Compound & Symmetry & System & Functional & Result \\
\hline
CuIr3Y2Si4 & No. 115 & - & r2SCAN & bulk modulus 172 GPa \\
AlAu4Cu2Sb & No. 166 & Mössbauer hyperfine parameters of 121Sb & r2SCAN & isomer shift against InSb (Sb) -3.40 mm/s; quadrupole coupling (Sb) -7.50 mm/s; field gradient Vzz (Sb) 17.1 ×10²¹ V/m²; field gradient's asymmetry (Sb) 0.00 \\
Sn2SSe2Te & No. 156 & - & r²SCAN+rVV10+SOC & density of states within about 0.2 eV of the Fermi level 0.168 states/eV per atom \\
Ga3Sr3N5 & No. 2 & - & r²SCAN+rVV10 & depth of the self-trapped hole's level 0.51 eV; hole self-trapping energy 0.07 eV \\